Calculated properties

At the r²SCAN with HSE06's shift level, amorphous Si0.85Ge0.15O2 (remark: a learned potential made the glass) shows a computed Eg (Tauc) of 6.304 eV and a real part of the refractive index at 633 nm of 1.491. At the r²SCAN+rVV10 level, the tetragonal titanium aluminide (110)/cubic indium antimonide (100) interface shows a minimum atom–atom distance between film and substrate of 2.68 Å and a dipole-induced potential shift at the interface of -0.28 eV. According to DFT (r2SCAN), CaPtAl9 (P63/mmc) has a cell volume per atom of 18 A^3/atom. At the r²SCAN+U level, MnCoYBaO5 (Cm) shows a cell volume per atom of 13 A^3/atom. According to r²SCAN+U, Co4Cu3LaO12 (Im-3) has a distance to the convex hull of 31 meV atom⁻¹ and a ρ_calc of 6.80 g/cm^3. According to DFT (r2SCAN), ZnFe3Mn2 (P4/mmm) has a Zn magnetic moment of -0.09 μ_B. At the DFT (r2SCAN) level, Pb2Zr6O (P4/mnc) shows a mean Bader effective charge QB of Zr of 0.77 e, a mean Bader effective charge QB of Pb of -1.55 e and a mean Bader effective charge QB of O of -1.52 e. According to r²SCAN+rVV10, ThAs (Fm-3m) has a DOS(EF) (with SOC) of 0.62 per eV per atom. At the DFT-PBEsol level, CrPd2Au6 (C2/m) shows an a-axis lattice constant of 12.06 Å, a b of 3.965 Å, a unit-cell parameter c of 6.379 Å, a ρ_calc of 16.59 g/cm^3, a mean nearest-neighbour (NN) spacing of 2.788 Å and a ∠(a, c) of the conventional cell of 108.4 degrees. According to r²SCAN+rVV10, the (010) surface of C12H8N2O6U (Cc) (ending in half a plane of O over H (out of C2OH), half a plane of C, H, C2O (out of C2OH), half a plane of O and C, from the bulk band edges) has a surface electron affinity (EA) of 4.9 eV. According to r²SCAN+rVV10, AgCuK4As2 (C2/m) has a magnitude of the As quadrupole coupling constant of 45.1 MHz and a highest As NQR frequency of 22.9 MHz. According to hybrid DFT (HSE06), dipotassium peroxide (KO) (Cmce) has a computed electronic band gap of 4.1 eV.